Simulation summary

rock salt lanthanum nitride by PET-MAD (a learned potential that was trained on r2SCAN), at its own relaxed structure and not DFT's => cell volume V (Z = 4) 143.4 Å³
K2SnTe3 (Cmce) by DFT (PBE) => volume of the unit cell (48 atoms) 1812 Å³